Computed values

compound  space group  method  mean atomic volume [Å^3/atom]
RbCeF5  C2/c, #15  r2SCAN meta-GGA  16.6